Calculated properties

When CsRbSiSe2S (C2/m) is calculated with r²SCAN+rVV10, the energy above hull is 0.0 meV/atom, the cohesive energy is 3.71 eV/atom and the density is 3.62 g/cm³.
We ran DFT (r2SCAN) on a random substitutional alloy of Hf$_{0.233}$Sm$_{0.767}$N (Fm$\bar{3}$m, No. 225) and found that its mixing energy is -15.5 meV/atom, its interaction parameter is -0.174 eV per shared site, its density is 9.51 g/cm³ and its volume above Vegard's law is -0.4 %.
We ran r²SCAN+rVV10 on VSrCsSe$_4$ (P2$_1$/m, No. 11) and found that its nearest neighbours (V–Se) is 2.26 Å, its nearest neighbours (Sr–Se) is 3.11 Å and its nearest neighbours (Cs–Se) is 3.58 Å.
We ran r²SCAN+rVV10 on C12H14Cl2N2O2 (C2/c) and found that its volume is 10 Å³ per atom.
We ran DFT (r2SCAN) on AlAuSr$_2$ (P2$_1$/m, No. 11) and found that its volume is 32 Å³ per atom.
When a tellurium self-interstitial in Al$_2$BaTe$_4$ (P4/nbm, No. 125) (growth conditions giving the lowest defect formation energy) is calculated with r²SCAN+rVV10 with HSE06 band edges, the formation energy with Fermi level at valence band top (charge +2) is -0.99 eV, the formation energy with Fermi level at valence band top (charge +1) is 0.23 eV, the formation energy with Fermi level at valence band top (charge 0) is 1.46 eV, the formation energy with Fermi level at valence band top (charge -1) is 3.26 eV and the formation energy with Fermi level at valence band top (charge -2) is 5.76 eV.
We ran DFT (r2SCAN) on RuMo$_2$V$_3$ (P4/mmm, No. 123) and found that its shear modulus is 85.1 GPa, its Young's modulus is 229 GPa, its Poisson ratio is 0.35, its density is 8.82 g/cm³, its hydrostatic bulk modulus is 250 GPa and its universal anisotropy index is 0.95.
When LuRbAs$_2$S$_7$ (C2, No. 5) is calculated with r²SCAN+rVV10, the nearest neighbours (As–S) is 2.14 Å, the nearest neighbours (Lu–S) is 2.66 Å and the nearest neighbours (Rb–S) is 3.50 Å.
When Fe$_2$AgCl$_6$ (C2, No. 5) is calculated with r²SCAN+U+rVV10 shifted to the HSE06 gap, the refractive index at long wavelengths is 1.95, the electronic permittivity is 3.80, the refractive index at 589 nm is 2.17, the birefringence at long wavelengths is 0.146, the birefringence at 589 nm is 0.411 and the onset of direct absorption at 1 per μm is 2.03 eV.
We ran DFT (r2SCAN) on IrCoFeNb (Pmmm, No. 47) and found that its interband ε2 (0.5 eV) is 26, its interband ε2 (0.75 eV) is 25, its interband ε2 (1 eV) is 20, its interband ε2 (1.25 eV) is 30, its interband ε2 (1.5 eV) is 33 and its interband ε2 (2 eV) is 48.
We ran DFT (r2SCAN) on MgMnIn4S8 (R3m) and found that its bulk modulus is 73 GPa.
When an isolated sheet of C$_2$N$_2$H$_5$Cl (Cmc2$_1$, No. 36) (1 monolayer) is calculated with rVV10, the cleavage energy is 0.3 J/m².